Compound, Symmetry, Method, Result
CuScY₂, Pnma, r2SCAN, conventional cell volume (Z = 4) 402.4 Å³; volume per atom 25.15 Å³
yttrium tantalate, C2/m, r2SCAN+D3(BJ)-ATM, volume of the conventional unit cell (24 atoms) 363.9 Å³
InAuS₂, Pmn2₁, PET-OMAD-S (machine-learned potential), volume of the conventional unit cell (Z = 2) 194.4 Å³
Ag₃NiPt₂, C2/m, HSE06, conventional cell volume 184.7 Å³; number of atoms in the cell 12
Pb₂CaBr₆, C2/m, r2SCAN+rVV10, unit cell volume 598.9 Å³; number of atoms in the cell 18; volume per atom 33.27 Å³
PbNi₂Hf₂Si, P4̄m2, SevenNet-0 (machine-learned potential), volume of the conventional unit cell (6 atoms) 108.3 Å³
FeIn4Si5, P3m1, r2SCAN, cell volume V (Z = 8) 1689 Å³; volume per atom 21.11 Å³
SnAg₅, R32, r2SCAN+SOC, unit cell volume (hexagonal axes) 327.7 Å³; number of atoms in the cell 18; volume per atom 18.21 Å³
inverse Heusler CoFe₂Si, -, PBEsol, conventional cell volume (16 atoms) 169.4 Å³
Al₅Ga₂P₂As₅, R3m, PET-MAD-S 1.6 (machine-learned potential), unit cell volume (hexagonal axes) 931.5 Å³; number of atoms in the cell 42; volume per atom 22.18 Å³
Zn₄Li₄AsP₃, P4̄3m, RPBE, volume of the conventional unit cell 203.0 Å³; number of atoms in the cell 12
ordered Ta₀.₅Nb₀.₅N, P6̄, PET-OMat-S (machine-learned potential), unit cell volume 139.5 Å³; number of atoms in the cell 12
Al₂NiCo, Cm, optB88-vdW, unit-cell volume 98.13 Å³; number of formula units Z 2
Sn₂HfGeO₈, Immm, PBEsol, cell volume V 278.6 Å³; number of atoms in the cell 24
Al₂In₂N₃P, Cm, PET-MAD-S 1.6 (machine-learned potential), unit cell volume (16 atoms) 240.8 Å³
TaNbFe, Imma, HISS, unit cell volume 184.7 Å³; number of formula units Z 4